| Formula | Space group | Case | Method | Remark | Result |
|---|---|---|---|---|---|
| Ca5Ge2As2 | Cmce | - | r2SCAN+rVV10 | - | 4p-projected electron count per As site in the occupied bands 4.9; As 4p-band center vs. VBM (occupied states) -1.63 eV |
| rhombohedral yttrium oxide fluoride | - | oxygen vacancy (V_O) | r2SCAN with HSE06 band edges | further charges may be stable | (2+/1+) thermodynamic transition level above the valence band edge 4.39 eV; (2+/1+) thermodynamic transition level below the conduction band edge 2.26 eV; (1+/0) thermodynamic transition level above the valence band edge 4.79 eV; (1+/0) thermodynamic transition level below the conduction band edge 1.86 eV; (0/1−) thermodynamic transition level above the valence band edge 5.96 eV; (0/1−) thermodynamic transition level below the conduction band edge 0.68 eV |
| Hf2Ta2O9 | C2/c | temperature: 300, grain: 20 | HSE06 | - | phonon thermal conductivity along c at room temperature from Boltzmann transport calculations with the HSE06 hybrid functional 8.93 W m⁻¹ K⁻¹ |
| ZrPdPt2 | P4/mmm | - | r2SCAN | metallic, and in good metals electrons carry most of the heat | bulk-to-shear modulus ratio 2.15; speed of longitudinal sound waves 4.89 km/s; transverse wave speed cT 2.62 km/s; mean acoustic wave velocity 2.93 km/s; Debye temperature TD 345 K; amorphous limit of the lattice thermal conductivity 0.88 W m⁻¹ K⁻¹ |
| In4AsP3 | Amm2 | - | r2SCAN | - | rms displacement of P along one axis at 0 K 4.9 pm; rms displacement of P along one axis at room temperature 9.5 pm; rms displacement of As along one axis at 0 K 4.2 pm; rms displacement of As along one axis at room temperature 9.8 pm; rms displacement of In along one axis at 0 K 4.1 pm; rms displacement of In along one axis at room temperature 10.3 pm |
| cubic BaNbO3 | - | - | r2SCAN | - | shear modulus 100 GPa; elastic modulus (E) 253 GPa |
| Zr2Co3Si | P63/mmc | - | r2SCAN | - | interband imaginary permittivity ε″ at 3 eV 17; interband imaginary permittivity ε″ at 5 eV 8.7 |
| Ca2RhPt3 | R-3m | - | r2SCAN | - | B0 148 GPa |
| BiSiF7 | P21 | - | r2SCAN | - | root-mean-square displacement of Bi along one axis at 0 K 0.031 Å; root-mean-square displacement of Si along one axis at 0 K 0.042 Å; root-mean-square displacement of F along one axis at 0 K 0.065 Å |
| TiCrNiAl | F-43m | -2.4% uniaxial strain along [001] | PBEsol | - | magnetization M 0.3 Bohr magnetons per atom |
| GeBiTe3 | P-31m | - | LDA | - | calculated lowest direct band-gap energy E_dir 0.177 eV |
| CuNi5Zn2 | I4/mmm | - | LDA | doubtful | enthalpy of formation -0.1 eV per atom |